Calculated properties

tetragonal Ti₄GaSi in I422, tetragonal by MACE-MPA-0 (machine-learned potential) -> conventional cell volume 191.2 Å³, number of atoms in the cell 12